Compound; Symmetry; Theory; Resistivity times mean free path along worst axis [×10⁻¹⁶ Ω m²]
HfZrO; P21/c; r²SCAN; 38.3
orthorhombic Sc5PS4; Immm, No. 71; r²SCAN; 12.9
orthorhombic Au5Ag3; Pmm2, No. 25; r²SCAN; 11.5
tetragonal Ga5ScCa4; P4/mmm, No. 123; r²SCAN; 21.4